Calculated properties

We ran EAM (force field) on Mo2CuNiAl8 in P4/mmm and found that its unit cell volume (12 atoms) is 239.6 Å³.